Computed values

At the r2SCAN+rVV10 level, K2PaUSe4 in P2/m shows a conventional cell volume (Z = 1) of 233.9 Å³ and a volume per atom of 29.24 Å³.
According to DFT-r2SCAN, IrCu2Be15 in Imm2 has a conventional cell volume (Z = 2) of 308.2 Å³.
At the r2SCAN+D3(BJ)-ATM level, chalcopyrite silver selenogallate in I-42d shows a conventional cell volume (16 atoms) of 392.9 Å³.
According to DFT-r2SCAN, LaPdAg2In4 in R-3m has a conventional cell volume (hexagonal axes, 24 atoms) of 540.0 Å³.
At the HSE12s level, RhAuCd2In2 in P4/mmm shows a conventional cell volume of 536.8 Å³ and a number of atoms in the cell of 24.
At the DFT-PBE level, GaAlP2 in P-4m2 shows a conventional cell volume of 83.49 Å³ and a number of atoms in the cell of 4.
According to r2SCAN+rVV10, KGe5Br11 in C2/m has a conventional cell volume (Z = 2) of 1086 Å³.
According to DFT-r2SCAN, UBiTe in P4/nmm has a conventional cell volume of 186.9 Å³ and a number of atoms in the cell of 6.
According to DFT-r2SCAN, RbTlMo2O8 in P-3 has a conventional cell volume of 224.2 Å³, a number of formula units Z of 1 and a volume per atom of 18.68 Å³.
At the DFT-PBEsol level, NbMoGe4 in C2/m shows a conventional cell volume (12 atoms) of 184.7 Å³.
According to rev-vdW-DF2, hafnium(IV) telluride in P63mc has a conventional cell volume of 182.5 Å³, a number of formula units Z of 2 and a volume per atom of 30.42 Å³.
According to WC, TiPd5Sb in P4/mmm has a conventional cell volume (Z = 1) of 116.0 Å³.
According to optB86b-vdW, Ho3InO6 in R3 has a conventional cell volume (hexagonal axes, Z = 3) of 418.8 Å³.
At the MACE-MPA-0 (machine-learned potential) level, Pt5Pd in P2/m shows a conventional cell volume (Z = 1) of 95.06 Å³.
At the DFT-r2SCAN level, HfGa2Al3 in P-4m2 shows a conventional cell volume (6 atoms) of 106.9 Å³ and a volume per atom of 17.81 Å³.
According to r2SCAN+D3(BJ), MgGeAs2 in Pna21 has a conventional cell volume of 389.4 Å³ and a number of formula units Z of 4.
At the DFT (LDA) level, Sr3CaSe4 in Pm-3m shows a conventional cell volume (8 atoms) of 224.2 Å³ and a volume per atom of 28.02 Å³.
According to PET-OMat-S (machine-learned potential), V2InGe in P4/mmm has a conventional cell volume of 65.01 Å³ and a number of atoms in the cell of 4.
According to DFT-PBEsol, fluorite-type silicon(IV) oxide in Fm-3m has a conventional cell volume of 94.02 Å³, a number of formula units Z of 4 and a volume per atom of 7.835 Å³.
According to revPBE0, Rb2AgP in Cmcm has a conventional cell volume of 529.1 Å³ and a number of formula units Z of 4.
According to DFT-r2SCAN, Hf15NbNi16Sn16 in I-43m has a conventional cell volume (96 atoms) of 1788 Å³.
According to DFT-PBEsol, Sc3IrRhSn in I4/mmm has a conventional cell volume of 436.6 Å³, a number of atoms in the cell of 24 and a volume per atom of 18.19 Å³.
According to r2SCAN+U, ZnNi2GeO5 in C2/m has a conventional cell volume (144 atoms) of 1439 Å³.
At the r2SCAN+U level, Fe2RhBO6 in P212121 shows a conventional cell volume (Z = 4) of 387.2 Å³.